DFT results

crystal, symmetry, functional, result
ScRhSi, Pnma, r2SCAN, n(Sc 3d) per atom summed over filled states 1.8; occupied Sc 3d band centre relative to EF -2.23 eV; n(Rh 4d) per atom summed over filled states 8.4; occupied Rh 4d band centre relative to EF -3.23 eV; n(Si 3p) per atom summed over filled states 3.0; occupied Si 3p band centre relative to EF -3.46 eV
BaPbHgO₂I₂, "Cm, no. 8", r²SCAN+rVV10, n(Hg 5d) per atom summed over filled states 9.7; mean energy of the filled mercury 5d states measured from the valence band edge -5.94 eV; n(O 2p) per atom summed over filled states 5.1; mean energy of the filled oxygen 2p states measured from the valence band edge -2.26 eV; n(I 5p) per atom summed over filled states 5.6; mean energy of the filled iodine 5p states measured from the valence band edge -1.30 eV
Cd3(AsO4)2, P21/c, r2SCAN, n(O 2p) per atom summed over filled states 5.1; mean energy of the filled oxygen 2p states measured from the valence band edge -2.27 eV
Pd₂Pt₃In₂, "C2/m, no. 12", r2SCAN, n(Pd 4d) per atom summed over filled states 9.4; occupied Pd 4d band centre relative to EF -2.76 eV; n(Pt 5d) per atom summed over filled states 9.1; occupied Pt 5d band centre relative to EF -3.05 eV; n(In 5s) per atom summed over filled states 1.1; occupied In 5s band centre relative to EF -6.81 eV
Sc₃NiZn, "Cmcm, no. 63", r2SCAN, n(Sc 3d) per atom summed over filled states 2.0; occupied Sc 3d band centre relative to EF -1.45 eV; n(Ni 3d) per atom summed over filled states 8.9; occupied Ni 3d band centre relative to EF -1.97 eV; n(Zn 3d) per atom summed over filled states 9.9; occupied Zn 3d band centre relative to EF -7.40 eV
PtSc₆Se₃S₂, "C2/m, no. 12", r2SCAN, n(S 3p) per atom summed over filled states 4.8; occupied S 3p band centre relative to EF -5.56 eV
C₆H₁₀N₄O₈S₂Zn, "P1̄, no. 2", r²SCAN+rVV10, n(Zn 3d) per atom summed over filled states 10; mean energy of the filled zinc 3d states measured from the valence band edge -3.78 eV; n(C 2p) per atom summed over filled states 2.8; mean energy of the filled carbon 2p states measured from the valence band edge -4.38 eV; n(O 2p) per atom summed over filled states 4.9; mean energy of the filled oxygen 2p states measured from the valence band edge -3.19 eV
Y₂Ni₂Pt₅Zn, "P4/mbm, no. 127", r2SCAN, n(Y 4d) per atom summed over filled states 2.1; occupied Y 4d band centre relative to EF -3.31 eV; n(Ni 3d) per atom summed over filled states 8.9; occupied Ni 3d band centre relative to EF -1.71 eV; n(Pt 5d) per atom summed over filled states 9.1; occupied Pt 5d band centre relative to EF -3.42 eV
Rb₂AcUS₄, "P2/m, no. 10", r²SCAN+rVV10, n(U 5f) per atom summed over filled states 3.2; mean energy of the filled uranium 5f states measured from the valence band edge -0.37 eV; n(S 3p) per atom summed over filled states 4.8; mean energy of the filled sulfur 3p states measured from the valence band edge -3.61 eV
Mg₈IrPt₂, "C2/m, no. 12", r2SCAN, n(Ir 5d) per atom summed over filled states 8.8; occupied Ir 5d band centre relative to EF -2.21 eV; n(Pt 5d) per atom summed over filled states 9.5; occupied Pt 5d band centre relative to EF -3.39 eV
RbRh₃S₅, "C2/m, no. 12", r2SCAN, n(Rb 4p) per atom summed over filled states 6.0; mean energy of the filled rubidium 4p states measured from the valence band edge -11.64 eV; n(Rh 4d) per atom summed over filled states 7.8; mean energy of the filled rhodium 4d states measured from the valence band edge -2.88 eV; n(S 3p) per atom summed over filled states 4.5; mean energy of the filled sulfur 3p states measured from the valence band edge -3.83 eV
Pt₃CuBe₂, "P4/mmm, no. 123", r2SCAN, n(Pt 5d) per atom summed over filled states 9.0; occupied Pt 5d band centre relative to EF -3.89 eV; n(Cu 3d) per atom summed over filled states 9.7; occupied Cu 3d band centre relative to EF -2.37 eV
Ce4N2S3, C2/m, r2SCAN, n(Ce 5d) per atom summed over filled states 1.5; occupied Ce 5d band centre relative to EF -3.64 eV; n(Ce 4f) per atom summed over filled states 1.2; occupied Ce 4f band centre relative to EF -0.55 eV; n(N 2p) per atom summed over filled states 3.8; occupied N 2p band centre relative to EF -2.93 eV
ScTi₂Al₂, "P4/mbm, no. 127", r2SCAN, n(Sc 3d) per atom summed over filled states 1.8; occupied Sc 3d band centre relative to EF -1.03 eV; n(Ti 3d) per atom summed over filled states 3.0; occupied Ti 3d band centre relative to EF -1.06 eV; n(Al 3p) per atom summed over filled states 2.5; occupied Al 3p band centre relative to EF -2.30 eV
Y₆OsCl₁₀, "P1̄, no. 2", r²SCAN+rVV10, n(Y 4d) per atom summed over filled states 1.7; mean energy of the filled yttrium 4d states measured from the valence band edge -3.48 eV; n(Os 5d) per atom summed over filled states 7.1; mean energy of the filled osmium 5d states measured from the valence band edge -2.35 eV; n(Cl 3p) per atom summed over filled states 5.4; mean energy of the filled chlorine 3p states measured from the valence band edge -5.89 eV
Y₂(CN₂)NBr, "Cmmm, no. 65", r2SCAN, n(Y 4d) per atom summed over filled states 1.4; mean energy of the filled yttrium 4d states measured from the valence band edge -2.92 eV; n(C 2p) per atom summed over filled states 1.9; mean energy of the filled carbon 2p states measured from the valence band edge -6.15 eV; n(N 2p) per atom summed over filled states 4.0; mean energy of the filled nitrogen 2p states measured from the valence band edge -3.40 eV
GaZr4S8, F-43m, r2SCAN, n(Ga 4s) per atom summed over filled states 1.2; occupied Ga 4s band centre relative to EF -7.93 eV; n(Ga 4p) per atom summed over filled states 1.5; n(Zr 4d) per atom summed over filled states 2.8; n(S 3p) per atom summed over filled states 4.6; occupied S 3p band centre relative to EF -4.25 eV
La₅Ni₂Au₅, "C2/m, no. 12", r2SCAN, n(Au 5d) per atom summed over filled states 9.5; occupied Au 5d band centre relative to EF -4.99 eV
VOTe, Pmmn, r²SCAN+rVV10, n(Te 5p) per atom summed over filled states 4.3; occupied Te 5p band centre relative to EF -2.98 eV
Ni₁₃Rh₂, "P1̄, no. 2", r2SCAN, n(Ni 3d) per atom summed over filled states 8.8; occupied Ni 3d band centre relative to EF -2.35 eV; n(Rh 4d) per atom summed over filled states 8.4; occupied Rh 4d band centre relative to EF -3.27 eV
In₈Ga₅Sn, "I4̄, no. 82", r2SCAN, n(Ga 4p) per atom summed over filled states 1.9; occupied Ga 4p band centre relative to EF -3.41 eV; n(Sn 5s) per atom summed over filled states 1.5; occupied Sn 5s band centre relative to EF -6.75 eV; n(Sn 5p) per atom summed over filled states 2.4; occupied Sn 5p band centre relative to EF -3.04 eV
BaBi(PO₄)₂, "P3̄, no. 147", r2SCAN, n(Ba 5p) per atom summed over filled states 6.0; mean energy of the filled barium 5p states measured from the valence band edge -10.90 eV; n(Bi 6s) per atom summed over filled states 1.6; mean energy of the filled bismuth 6s states measured from the valence band edge -8.40 eV; n(Bi 6p) per atom summed over filled states 1.2; mean energy of the filled bismuth 6p states measured from the valence band edge -5.73 eV
C₁₀H₈ClN, "Pca2₁, no. 29", r²SCAN+rVV10, n(C 2p) per atom summed over filled states 2.8; mean energy of the filled carbon 2p states measured from the valence band edge -4.65 eV; n(H 1s) per atom summed over filled states 0.7; mean energy of the filled hydrogen 1s states measured from the valence band edge -5.26 eV; n(N 2p) per atom summed over filled states 3.6; mean energy of the filled nitrogen 2p states measured from the valence band edge -3.18 eV
Nb₂Co₃Ru₃, "Pmmm, no. 47", r2SCAN, n(Nb 4d) per atom summed over filled states 4.2; occupied Nb 4d band centre relative to EF -3.02 eV; n(Co 3d) per atom summed over filled states 7.7; occupied Co 3d band centre relative to EF -2.38 eV; n(Ru 4d) per atom summed over filled states 7.3; occupied Ru 4d band centre relative to EF -2.84 eV